{"formula": "Ni3Fe2Mn", "sg": "Pmmm", "xc": "DFT-PBEsol", "remark": "another spin order may be lower", "total magnetization per formula unit [μ_B]": 8.82}
{"formula": "Zn2Na3SbO6", "sg": "C2/m", "xc": "DFT (r2SCAN)", "magnetic moment [μB/formula unit]": 0.00}
{"formula": "Ti2NiTe4", "sg": "C2/m", "xc": "DFT (r2SCAN)", "magnetic moment per formula unit [μB]": 0.00}
{"formula": "GaIn15S16", "sg": "Pm", "xc": "r2SCAN+rVV10", "magnetic moment [μB/formula unit]": 0.00}